Calculated properties

Task: estimate the MS-B86bl result for TaRuPd4 in F-43m.
Answer: unit cell volume 367.6 Å³ and number of formula units Z 4